Simulation summary

At the HSE level, CsKSiOSe2 [P-1] shows a calculated energy band gap of 3.68 eV. According to vdW-DF2, MnNi2InN [P4/mmm] has a calculated energy band gap of 0.00 eV. At the HSE level, ZnCu₂SiS₂Se₂ [#42] (at a pressure of 4 GPa) shows a calculated energy band gap of 2.16 eV. According to HSE, PtMnSe₂S₂ [#11] (superlattice, 2/2 stacking) has a calculated energy band gap of 0.00 eV. According to HSE06+D3(BJ), AlIn₃Te₆ [#8] has a calculated energy band gap of 0.23 eV. At the r2SCANh level, NiSi₆₄ [#166] shows a calculated energy band gap of 0.95 eV. At the HSE level, C₁₄H₁₆N₂O₂ [#4] shows a calculated energy band gap of 4.22 eV. According to SCAN, RuZr₆Si₂ [#189] (keeping the Zr₆RuGa₂ lattice) has a calculated energy band gap of 0.00 eV. According to rSCAN, CaBa₂GeTe₄ [#10] has a calculated energy band gap of 1.91 eV. At the HSE level, RhNiCo [#107] shows a calculated energy band gap of 0.00 eV. At the HSE level, Hg6ZnCd5Se4Te8 [Fmm2] (+2.4% shear strain between [100] and [010]) shows a calculated energy band gap of 0.48 eV. At the HSE level, the (100) Ge₂STe surface [#11] (5.8 Å thick film) (remark: doubtful: the cell's symmetry or starting geometry may have kept it from a lower structure) shows a calculated energy band gap of 1.35 eV.